First-principles data

According to LAK, AlNbPt$_2$ (space group P4/mmm) has a formation energy of -0.9 eV/atom. At the r²SCAN level, LaPuO$_5$ (space group C2/c) shows a conduction-band effective mass along c of 2.0 m_0, an electron effective mass m$_e$* along the b direction of 3.7 m_0 and an effective mass of electrons normal to the (100) plane of 18 m_0. According to r²SCAN, Mg$_2$BN$_2$Cl (space group Pbca) (T = 300 K) has a wavenumber below which vibrational modes carry 50% of the heat current of 54 cm^-1 and a wavenumber below which vibrational modes carry 90% of the heat current of 294 cm^-1. At the CHGNet 0.3.0 (machine-learned potential) level, MoGe$_2$ (space group P6$_2$22) shows a lowest ω$_{opt}$(Γ) (< 0 if imaginary) of 40.75 cm^-1. At the r2SCAN + spin-orbit coupling level, electrons as charge carriers in Li$_2$MgSi (space group P$\bar{4}$3m) (remark: The undoped crystal's own electrons and holes change the coefficient by 10 μV/K or more up to 10¹⁹ per cm³ at 600 K and up to 10²⁰ at 900 K, and the second set's often at heavier doping and lower temperature too. Those values, of which some even have their sign reversed, hang on the gap, and on giving electrons and holes the same relaxation time. r2SCAN usually makes a gap too narrow. HSE06 gives these bands a gap of 0.49 eV) shows a Seebeck coefficient S at T = 300 K and doping concentration 1e+18 cm⁻³ of -514 μV K⁻¹, a Seebeck coefficient S at T = 300 K and doping concentration 1e+19 cm⁻³ of -324 μV K⁻¹, a Seebeck coefficient S at T = 300 K and doping concentration 1e+20 cm⁻³ of -136 μV K⁻¹ and a Seebeck coefficient S at T = 300 K and doping concentration 1e+21 cm⁻³ of -32 μV K⁻¹. At the r2SCAN+rVV10 level, trigonal Mo₂TeSeS₂ (space group P3m1) (T = 300 K) (remark: metallic, and in good metals electrons carry most of the heat; the lattice part leaves out scattering by electrons, so may be too high) shows a lattice component of thermal conductivity (κ$_l$) of 35 W/mK, a κ$_L$ (isotopically pure) of 40 W/mK, a lattice thermal conductivity κ$_L$ for 100 nm grains of 16 W/mK, a lattice contribution to the thermal diffusivity of 19 mm²/s, a constant-volume heat capacity of 1.81 MJ/(m³ K) and a mode-heat-capacity-weighted average anharmonic linewidth as a percentage of frequency of 0.32. According to r²SCAN, PrCoGe (space group P4/nmm) has an energy above the ground-state hull of 35 meV per atom, a mass density of 7.34 g/cc and a total magnetic moment μ$_{tot}$ excluding 4f electrons of 0.00 μB per formula unit. According to SCAN+rVV10, K2MgZrSe3S (space group C2/m) (C2/m order with 50% unlike pairs) has a hole eff. mass (directional harmonic avg.) of 0.528 m_0. According to r2SCAN+rVV10, C$_{18}$H$_{22}$N$_2$O$_4$ (space group P$\bar{1}$) has an energy above the ground-state hull of 138 meV per atom, an E$_{coh}$ of 4.85 eV/atom and a mass density of 1.42 g/cc. At the r²SCAN level, Hf$_2$FeCo (space group P4/mmm) shows a real part of the dielectric function at 633 nm of 10 and an Im(ε) at 633 nm of 16. At the r2SCAN+rVV10 level, C$_2$H$_6$F$_3$NOSi (space group P2$_1$/c) shows an electric field gradient (EFG) V$_{zz}$ at oxygen nuclei of 21.9 ×10²¹ V/m², an O quadrupolar asymmetry parameter η$_Q$ of 0.39, a size of the O NMR quadrupolar coupling C$_Q$ of 13.6 MHz and a highest nuclear quadrupole resonance frequency of oxygen of 3.96 MHz. According to r2SCAN+rVV10 with HSE06 band edges, P-6m2 WC(10-10) on Fdd2 PdF4(010) (remark: this method failed a lab check: a barrier's change between two metals on one substrate) has a Schottky barrier height for electrons of 0.98 eV and a Schottky barrier height for holes of 1.98 eV. According to r²SCAN, BaLaAg$_2$ (space group Pmn2$_1$) has a ratio of absorption cross-section to particle volume for a small sphere suspended in water at wavelengths of 400 to 700 nm of 28 μm²/μm³ and a ratio of absorption cross-section to particle volume for a small sphere suspended in water at wavelengths of 700 to 1350 nm of 7.4 μm²/μm³. According to r2SCAN+rVV10, C4H13N3NiO6V2 (space group P-1) has a formation energy of -0.9 eV/atom. According to r²SCAN, K$_4$Na$_2$Si$_6$O$_{15}$ (space group C2/c) has a mass density of 2.50 g/cc. According to r2SCAN + spin-orbit coupling, electrons as charge carriers in Li$_4$Ta$_3$NbO$_{12}$ (space group R3) has a Seebeck coefficient S at T = 600 K and doping concentration 1e+18 cm⁻³ of -778 μV K⁻¹, a Seebeck coefficient S at T = 600 K and doping concentration 1e+19 cm⁻³ of -580 μV K⁻¹, a Seebeck coefficient S at T = 600 K and doping concentration 1e+20 cm⁻³ of -382 μV K⁻¹ and a Seebeck coefficient S at T = 600 K and doping concentration 1e+21 cm⁻³ of -185 μV K⁻¹.